NaErTi2O6 [Pmn21]; r2SCAN (remark: 4f levels left out); computed E_g^dir: 3.02 eV
CaGaSiH [P3m1]; HSE06; computed E_g^dir: 1.83 eV; computed band gap with SOC: 0.75 eV
C6H4Br2ClN [P21/c]; HSE06; computed E_g^dir: 4.17 eV; computed band gap with SOC: 4.09 eV
HgCd3Se4 [P-43m]; HSE06; computed E_g^dir: 1.06 eV; computed band gap with SOC: 0.93 eV; computed minimum direct band gap with spin-orbit coupling: 0.93 eV
ScMo2O7F [P2/c]; HSE06; computed E_g^dir: 4.30 eV; computed band gap with SOC: 3.96 eV
C1 Cd1 N2 [R-3m]; r2SCAN; computed E_g^dir: 2.78 eV
Au1 Po2 Rb1 [P4/mbm]; HSE06; computed E_g^dir: 1.36 eV; computed band gap with SOC: 0.00 eV
Cl2 Cu3 H6 Mg1 O6 [P-3m1]; revPBE+D3; computed E_g^dir: 0.83 eV
Cu3B6O12·H2O [Fdd2]; r2SCAN; computed E_g^dir: 1.58 eV
Cs3Sr2UTe6 [C2/m]; HSE06; computed E_g^dir: 1.56 eV
H8 Mo1 N2 O4 [C2/m]; HSE06; computed E_g^dir: 6.11 eV; computed band gap with SOC: 5.97 eV
La2ICl5 [Pm]; HSE06; computed E_g^dir: 4.69 eV; computed band gap with SOC: 4.45 eV; computed minimum direct band gap with spin-orbit coupling: 4.45 eV
calcite-type AlBO3 [R-3c]; HSE06; computed E_g^dir: 8.09 eV; density ρ: 3.61 g cm⁻³; energy relative to competing phases: 26 meV per atom
Ga1 Li1 Mg2 Te4 [I-42m]; HSE06; computed E_g^dir: 2.83 eV
Na4SnTe4 [P212121]; r2SCAN+rVV10; computed E_g^dir: 1.28 eV; computed band gap with SOC: 1.18 eV
Bi1 Fe2 O6 Sn1 [P1]; HSE06; computed E_g^dir: 2.51 eV; computed band gap with SOC: 1.55 eV
Br1 Cl1 Cs4 F2 [P2/m]; HSE06; computed E_g^dir: 5.87 eV; computed band gap with SOC: 5.78 eV
As2 Ba1 Nb2 O11 [R-3m]; HSE06; computed E_g^dir: 3.64 eV; computed band gap with SOC: 3.61 eV
YNpO4(OH)2 [P-1]; HSE06; computed E_g^dir: 3.16 eV; computed band gap with SOC: 2.89 eV; computed minimum direct band gap with spin-orbit coupling: 2.92 eV
NaU(SO4)2·H2O [P3221]; HSE06; computed E_g^dir: 3.42 eV
Na2CuV2O4F6·2H2O [P21/c]; HSE06; computed E_g^dir: 4.09 eV
In1 Se3 Y1 [R3m]; HSE06; computed E_g^dir: 1.46 eV; computed band gap with SOC: 1.31 eV; computed minimum direct band gap with spin-orbit coupling: 1.31 eV
CsAuS [Cmcm]; HSE06; computed E_g^dir: 2.97 eV; computed band gap with SOC: 2.58 eV; computed minimum direct band gap with spin-orbit coupling: 2.82 eV
trirutile Al2TeO6; HSE06; computed E_g^dir: 4.23 eV